Calculated properties

At the r2SCAN+U level, Cs3K2PuF9 [P-3m1] shows a minimum Pu–F interatomic distance of 2.16 Å, a minimum K–F interatomic distance of 2.52 Å and a minimum Cs–F interatomic distance of 2.86 Å.
According to r2SCAN, AgZn6Al [P4/mmm] has a minimum Zn–Al interatomic distance of 2.73 Å, a Zn–Zn nearest-neighbor distance of 2.73 Å and a minimum Ag–Zn interatomic distance of 2.77 Å.